{"formula": "AgMg", "sg": "R-3m, rhombohedral", "xc": "EAM (force field)", "remark": "doubtful: it relaxed to a cell whose proportions differ from the given one's by over 8%", "volume of the conventional unit cell (hexagonal axes, 6 atoms) [Å³]": 116.8, "volume per atom [Å³]": 19.46}